At the r2SCAN+rVV10 level, Fd-3m Si(111)/Fm-3m CaF<sub>2</sub>(111), coincidence cell 3 shows a shortest distance across of 1.77 Å.
According to r2SCAN+rVV10, F-43m InP(100)/F-43m CuI(100), coincidence cell 2 has a shortest distance across of 2.19 Å.
At the r2SCAN+rVV10 level, P-62m Pd<sub>2</sub>Si(10-10)/F-43m SiC(110) shows a shortest distance across of 1.88 Å and an interface dipole of -0.374 eV.
At the r2SCAN+rVV10 level, P63/mmc NiAs(10-10) on F-43m AlAs(110) shows a shortest distance across of 2.41 Å and an interface dipole of 0.26 eV.
At the r2SCAN+rVV10 level, Fm-3m Co(100)/Fm-3m Ba<sub>2</sub>MgWO<sub>6</sub>(100) shows a shortest distance across of 1.96 Å and an interface dipole of 0.269 eV.
According to r2SCAN+rVV10, Fm-3m LaBi(100)/P4/nmm BaHI(001) has a shortest distance across of 3.27 Å and an interface dipole of -0.25 eV.
At the r2SCAN+rVV10 level, P63/mmc V2GaC(10-10) on Fm-3m SrSe(100) shows a shortest distance across of 2.56 Å and an interface dipole of 1.41 eV.
At the r2SCAN+rVV10 level, Im-3m Nb(110)/I-42d ZnGeAs<sub>2</sub>(110) shows a shortest distance across of 2.52 Å and an interface dipole of 0.09 eV.
According to r2SCAN+rVV10, I4<sub>1</sub>/amd Sn(100)/P6<sub>3</sub>mc InN(11-20) has a shortest distance across of 2.18 Å and an interface dipole of -0.54 eV.
At the r2SCAN+rVV10 level, I4/mcm W<sub>5</sub>Si<sub>3</sub>(100)/Pn-3m SiC<sub>2</sub>N<sub>4</sub>(100) shows a shortest distance across of 2.05 Å and an interface dipole of 0.405 eV.
According to r2SCAN+rVV10, Fm-3m VH<sub>2</sub>(111)/Pnna SnWO<sub>4</sub>(100) has a shortest distance across of 2.00 Å and an interface dipole of -0.41 eV.
At the r2SCAN+rVV10 level, P-3m1 NiTe<sub>2</sub>(0001)/Cmce Ta<sub>3</sub>I<sub>7</sub>(001) shows a shortest distance across of 3.52 Å and an interface dipole of 0.02 eV.
At the r2SCAN+rVV10 level, I4<sub>1</sub>/amd Sn(100)/F-43m AlSb(110) shows a shortest distance across of 2.74 Å and an interface dipole of -0.66 eV.
According to r2SCAN+rVV10, P6<sub>3</sub>/mmc Ti<sub>3</sub>Al(0001)/I-42m Cu<sub>2</sub>HgGeS<sub>4</sub>(103) has a shortest distance across of 2.24 Å and an interface dipole of -0.806 eV.
At the r2SCAN+rVV10 level, Pnnm PtGe<sub>2</sub>(110)/I4/mmm Sr<sub>2</sub>TiO<sub>4</sub>(001) shows a shortest distance across of 1.92 Å and an interface dipole of 2.88 eV.
At the r2SCAN+rVV10 level, I-42d MgGeP2(100) on I-42d ZnSiAs2(100), fit 3 shows a shortest distance across of 2.31 Å.
At the r2SCAN+rVV10 level, Pm-3m NbIr<sub>3</sub>(100)/P-3m1 SrZn<sub>2</sub>P<sub>2</sub>(10-11) shows a shortest distance across of 2.33 Å and an interface dipole of 2.01 eV.
At the r2SCAN+rVV10 level, P6<sub>3</sub>/mmc AlTi<sub>4</sub>N<sub>3</sub>(0001)/I4/mmm Sr<sub>4</sub>P<sub>2</sub>O(001) shows a shortest distance across of 2.53 Å and an interface dipole of 3.16 eV.
According to r2SCAN+rVV10, Fm-3m Au(111)/Pm-3m Mg<sub>3</sub>NF<sub>3</sub>(100), coincidence cell 2 has a shortest distance across of 2.44 Å and an interface dipole of 1.50 eV.
According to r2SCAN+rVV10, Pm-3m CoAl(110)/R-3m KSmS<sub>2</sub>(0001), coincidence cell 2 has a shortest distance across of 3.21 Å and an interface dipole of 2.62 eV.
According to r2SCAN+rVV10, P6/mmm YSi<sub>2</sub>(10-11)/Cmc2<sub>1</sub> Zn<sub>2</sub>PN<sub>3</sub>(100) has a shortest distance across of 1.81 Å and an interface dipole of 0.609 eV.
According to r2SCAN+rVV10, Cmcm YSi(010) on P42/mnm ZnF2(110), fit 3 has a shortest distance across of 2.23 Å and an interface dipole of -2.14 eV.
At the r2SCAN+rVV10 level, Pnma Ca<sub>2</sub>Si(100)/R-3m B(10-11) shows a shortest distance across of 2.13 Å.
At the r2SCAN+rVV10 level, Fm-3m CoSi2(111) on P42/mnm SnO2(100) shows a shortest distance across of 1.63 Å and an interface dipole of -1.21 eV.
At the r2SCAN+rVV10 level, P6/mmm YB<sub>2</sub>(10-11)/P2/c InTaO<sub>4</sub>(010) shows a shortest distance across of 1.52 Å and an interface dipole of -0.33 eV.
At the r2SCAN+rVV10 level, Pnma HfSi(110)/Fm-3m MnSe(100) shows a shortest distance across of 2.44 Å and an interface dipole of 0.31 eV.
According to r2SCAN+rVV10, Pm-3m LaSn<sub>3</sub>(110)/Fd-3m MgAl<sub>2</sub>O<sub>4</sub>(110) has a shortest distance across of 2.22 Å and an interface dipole of -0.352 eV.
According to r2SCAN+rVV10, P-6m2 NbN(10-12)/Fm-3m CsF(100) has a shortest distance across of 2.26 Å and an interface dipole of 2.69 eV.
According to r2SCAN+rVV10, Fd-3m C(100)/Pcca BiGaO<sub>3</sub>(001), coincidence cell 3 has a shortest distance across of 1.23 Å.
At the r2SCAN+rVV10 level, Fm-3m PtSn<sub>2</sub>(111)/I-42m Ag<sub>2</sub>BaGeS<sub>4</sub>(100) shows a shortest distance across of 2.53 Å and an interface dipole of -0.537 eV.
At the r2SCAN+rVV10 level, P6<sub>3</sub>/mmc Nb<sub>2</sub>GaC(0001)/C2/m Sc<sub>2</sub>Si<sub>2</sub>O<sub>7</sub>(110) shows a shortest distance across of 2.13 Å and an interface dipole of 1.40 eV.
According to r2SCAN+rVV10, a film of Ti2AlC(0001) on Ag2BaSnSe4(010) has a shortest distance across of 2.52 Å and an interface dipole of -0.188 eV.